Crystal; Symmetry; Theory; Electron density of states mass [m_e]; Effective density of conduction states at 300 K [per cm³]; Distance to the next conduction band [eV]; Hole mass [m_e]; Hole density of states mass [m_e]; Effective density of valence states at 300 K [per cm³]
NaPTeO5; P-1; r²SCAN; 2.4; 9.2e+19; 0.70; 1.9; 3.9; 1.9e+20